DFT results

VMoF6 (R-3), (10-10) face, slab thickness = 7.4 Å / r²SCAN / CBM depth below vacuum 6.34 eV
RbMgMnCl6 (C2), (100) face, slab thickness = 6.5 Å / HSE06 / CBM depth below vacuum 6.03 eV
celestine (SrSO4) (Pnma), (210) surface, ending in O over O and SrSO2, from the bulk band edges / HSE06 / CBM depth below vacuum 0.90 eV
Pb3SnSe4, (110) film, about 12 Å thick ({100} on the underlying cubic axes), with Cd for the outermost Sn / r²SCAN / CBM depth below vacuum 3.46 eV
Ba3Sc2WO9 (P-3m1), (10-11) face, outermost layer a half-occupied layer of BaO, subsurface ScO2, from the bulk band edges / r²SCAN / CBM depth below vacuum 2.05 eV
BiIn3Te6 (P2_1/m), atomically thin sheet, thickness 1 layer / r²SCAN+D3(BJ) / CBM depth below vacuum 4.25 eV
NbN (I4_1md), (103) face, outermost layer Nb, subsurface NbN, from the bulk band edges / HSE06 / CBM depth below vacuum 3.75 eV
MgAc2O4 (I4/mmm), (100) face, slab thickness = 3.9 Å / r²SCAN+D4 / CBM depth below vacuum 1.24 eV
Ca3Si2As4 (P2_1/c), (010) face, outermost layer Ca2As, subsurface As, from the bulk band edges / HSE06 / CBM depth below vacuum 3.18 eV
ordered W0.5Mo0.5S1.5Se0.5, atomically thin sheet / PBEsol (remark: doubtful) / CBM depth below vacuum 4.09 eV
Bi2Ge2O7 (C2/m), (001) face, outermost layer a half-occupied layer of Bi, subsurface 3 O, from the bulk band edges / HSE06 / CBM depth below vacuum 1.39 eV
TiSn4O10 (P-1), (012) face, outermost layer 5 O, subsurface 5 Sn, from the bulk band edges / HSE06 / CBM depth below vacuum 5.55 eV
GaVO4 (I-4), (100) face, outermost layer O, subsurface O and GaV, from the bulk band edges / r²SCAN / CBM depth below vacuum 5.23 eV
Ti2N2O (Cmc2_1), (010) face, slab thickness = 9.0 Å / N12-SX / CBM depth below vacuum 2.16 eV
Cu2GaCrO4 (P-3m1), (10-10) face, outermost layer CuO2, subsurface GaCr, from the bulk band edges / HSE06 / CBM depth below vacuum 3.08 eV
Pb7S5Se2 (P-1), (010) face, slab thickness = 8.5 Å / HISS / CBM depth below vacuum 3.71 eV